Simulation summary

[PBEsol] Li2MgSiSSe3 [Cm, no. 8]: lowest optical phonon frequency at Γ (imaginary shown as negative) = 72.38 1/cm, average high-frequency dielectric constant = 4.928, directionally averaged long-wavelength refractive index = 2.220
[LDA] MnRu2As [Fm-3m]: lowest optical phonon frequency at Γ (imaginary shown as negative) = 187.3 1/cm
[PET-OMat-S (machine-learned potential)] Mg2Si3 [Pnnm, no. 58]: lowest optical phonon frequency at Γ (imaginary shown as negative) = -122.5 1/cm
[EAM (force field)] WPt2 [Immm], at 8 GPa: lowest optical phonon frequency at Γ (imaginary shown as negative) = 76.47 1/cm
[PBEsol] Pb3S2Se [Cmcm]: lowest optical phonon frequency at Γ (imaginary shown as negative) = 11.15 1/cm
[PBEsol] ordered Ba0.5Ca0.5N2 [C2, no. 5], (001) biaxial strain, ε = -2%: lowest optical phonon frequency at Γ (imaginary shown as negative) = 123.8 1/cm
[rVV10] Sb2S3 [P2_1/c, no. 14]: lowest optical phonon frequency at Γ (imaginary shown as negative) = 25.50 1/cm
[r²SCAN+D3(BJ)] zinc-blende MgSe, (001) biaxial strain, ε = +1.5%: lowest optical phonon frequency at Γ (imaginary shown as negative) = 270.8 1/cm, average high-frequency dielectric constant = 4.247, directionally averaged long-wavelength refractive index = 2.061, birefringence n∥ − n⊥ relative to the optic axis = -0.007; vs expt.: unstrained MgSe (phase not stated): refractive index = 2.44 (at 589 nm); unstrained MgSe (rock-salt, Fm-3m): electronic permittivity = 5.95